Nb3TeCl7 (P3m1, trigonal) | r2SCAN with spin-orbit coupling | linear coefficient of the valence edge's spin splitting in r2SCAN: 0.07 eV Å | valley splitting of the valence edge in r2SCAN: 0.000 meV